At the TM level, HfZrSiP (P6̄m2) shows a cell volume V (Z = 2) of 148.5 Å³. According to PBEsol, Pb₄Hf₂TiSnO₁₂ (I4mm) has a unit cell volume of 542.6 Å³, a number of formula units Z of 2 and a volume per atom of 13.57 Å³. At the HSE06 level, YZrIr₂Al (F222) shows a unit cell volume of 395.1 Å³, a number of formula units Z of 4 and a volume per atom of 19.75 Å³. At the LDA level, LiSrAlF₆ (P3̄1c) shows a unit cell volume of 216.2 Å³ and a number of atoms in the cell of 18. At the PBEsol level, Cd2MgS2Se (Imm2) shows a volume of the conventional unit cell (Z = 2) of 301.6 Å³. At the PBEsol level, Mg₂Cd₃Se₂Te₃ (I4̄m2) shows a unit cell volume of 626.1 Å³ and a number of formula units Z of 2. At the r2SCAN level, BaRu₃Sn₆ (Cmcm) shows a volume of the unit cell of 957.2 Å³, a number of formula units Z of 4 and a volume per atom of 23.93 Å³. According to r2SCAN, FeGa₂N₃ (Cmc2₁) has a unit cell volume of 272.9 Å³, a number of atoms in the cell of 24 and a volume per atom of 11.37 Å³.